First-principles data

With DFT-PBE, we obtain for orthorhombic VIrSi in No. 62 a total magnetic moment of 0.00 μB/formula unit.
Calculations on orthorhombic La15ReO16Se4S8 in No. 25 with DFT-r2SCAN yield a total magnetic moment of 0.00 μB/formula unit.
With DFT-r2SCAN, we obtain for monoclinic LaBN2 in No. 4 a total magnetic moment of 0.00 μB/formula unit.
Calculations on orthorhombic CoCuAl6 in No. 26 with DFT-r2SCAN yield a total magnetic moment of 0.00 μB/formula unit.
Calculations on tetragonal Y4GaSe3 in No. 139 with DFT-r2SCAN yield a total magnetic moment of 0.00 μB/formula unit.
With DFT-HSE06, we obtain for tetragonal CuHg2BSe4 in No. 82 a total magnetic moment of 0.00 μB/formula unit.
Calculations on tetragonal Fe7Ga in No. 139 with DFT-r2SCAN yield a total magnetic moment of 17.78 μB/formula unit.
Calculations on cubic Ba2OsH6 in No. 225 with DFT-r2SCAN yield a total magnetic moment of 0.00 μB/formula unit.
With DFT-r2SCAN, we obtain for cubic NaBiO3 in No. 221 a total magnetic moment of 0.00 μB/formula unit.
With PBEsol+SOC, we obtain for tetragonal MnPd4 in No. 87 (remark: not the ground state) a total magnetic moment of 4.80 μB/formula unit.
Calculations on tetragonal YErNi2Sb2 in No. 115 with DFT-PBEsol (remark: another spin order may be lower) yield a total magnetic moment of 2.81 μB/formula unit.
Calculations on orthorhombic KFeAsO4 in No. 19 with PBE+U yield a total magnetic moment of 0.00 μB/formula unit.
With r2SCAN+SOC, we obtain for tetragonal CrAl8 in No. 139 a total magnetic moment of 3.12 μB/formula unit.
Calculations on Ca3Fe2O5 in Immm with r2SCAN-L (remark: another spin order may be lower) yield a total magnetic moment of 6.48 μB/formula unit.
Calculations on tetragonal CsK4Bi2I in No. 123 with DFT-PBE yield a total magnetic moment of 0.00 μB/formula unit.
With DFT-HSE06, we obtain for monoclinic La24Al7TiO48 in No. 8 (remark: the magnetic order is undecided) a total magnetic moment of 1.00 μB/formula unit.
With r2SCAN+SOC, we obtain for tetragonal HfCo2Ag in No. 123 (remark: another spin order may be lower) a total magnetic moment of 0.89 μB/formula unit.
Calculations on triclinic Na8Sn4O11 in No. 1 with DFT-r2SCAN yield a total magnetic moment of 0.00 μB/formula unit.
Calculations on γ-MgH2 with DFT-PBEsol yield a total magnetic moment of 0.00 μB/formula unit.
Calculations on rhombohedral Sc2CoBe3 in No. 166 with DFT-r2SCAN yield a total magnetic moment of 0.80 μB/formula unit.
Calculations on triclinic Ca2Fe2TaN5 in No. 1 with DFT-r2SCAN yield a total magnetic moment of 0.00 μB/formula unit.
Calculations on tetragonal WFeNi2 in No. 139 with DFT-r2SCAN yield a total magnetic moment of 1.73 μB/formula unit.
Calculations on monoclinic NiWO4 in No. 13 with DFT-PBEsol (remark: not the ground state) yield a total magnetic moment of 2.00 μB/formula unit.
Calculations on Ag2TaSbO6 in Pbca with r2SCAN+rVV10 yield a total magnetic moment of 0.00 μB/formula unit.